{"compound": "Zn3Ta3N(100)", "space_group": "Fd-3m", "method": "DFT (r2SCAN)", "surface formation energy [J m⁻²]": 2.54}
{"compound": "C10H20N4O4S", "space_group": "P-1", "method": "hybrid DFT (HSE06)", "calculated smallest direct gap [eV]": 4.54, "calculated electronic band gap E_g with SOC included [eV]": 4.53}
{"compound": "AlSiCN", "space_group": "P3m1", "system": "at 8 GPa", "method": "GW (G₀W₀@r²SCAN)", "calculated electronic band gap [eV]": 4.75}
{"compound": "α-rubidium telluride", "method": "SCAN+rVV10", "atomic volume [Å3/atom]": 45.3}
{"compound": "Ba3SiS5", "space_group": "Pnma", "method": "r²SCAN+rVV10", "elastic stiffness C11 [GPa]": 74.3, "elastic stiffness C12 [GPa]": 27.8, "elastic stiffness C13 [GPa]": 24.1, "elastic stiffness C22 [GPa]": 102, "elastic stiffness C23 [GPa]": 33.4, "elastic stiffness C33 [GPa]": 72.9}
{"compound": "LaCN2F", "space_group": "Cmcm", "system": "self-trapped hole", "method": "DFT (r2SCAN)", "remark": "no self-trapped carrier was found", "energy gain upon self-trapping [eV]": 0.00}
{"compound": "NaRbS", "space_group": "P4/nmm", "system": "K_Na, 1/8 substitution", "method": "hybrid DFT (HSE06)", "calculated max. energy gap near E_F [eV]": 3.357, "calculated E_gap (HOMO-LUMO) [eV]": 3.357}
{"compound": "In2Zn3Se6", "space_group": "R3", "method": "r²SCAN+rVV10", "incompressibility [GPa]": 46}
{"compound": "CoIrSr2Si2", "space_group": "P-4m2", "method": "DFT (r2SCAN)", "atomic volume [Å3/atom]": 23.9}
{"compound": "Zn3Au5Ag", "space_group": "P6_3/mcm", "method": "DFT (r2SCAN)", "CIE 1976 lightness": 90, "a* (CIELAB colour)": 0.00, "b*": 13, "CIELAB chroma C*": 13}
{"compound": "SnPbSeS", "space_group": "Pmm2", "method": "DFT (LDA)", "lowest ω_opt(Γ) (< 0 if imaginary) [cm-1]": -79.80}
{"compound": "PdNi5Co2", "space_group": "Pbam", "method": "DFT (r2SCAN)", "average QTAIM charge of Co [e]": 0.29, "average QTAIM charge of Ni [e]": -0.02, "average QTAIM charge of Pd [e]": -0.46}